MACE-MPA-0+D3(BJ) (machine-learned potential) run on Ga2SeTe in P3m1, P3m1 ordering, 0% unlike pairs finished: E_rel (reference: P-6m2 ordering, 33% unlike pairs) = 12.95 meV/atom